With r²SCAN+rVV10, we obtain for SbTeS$_5$ in #1 a depth of the self-trapped hole's level of 0.35 eV and a hole self-trapping energy of 0.054 eV.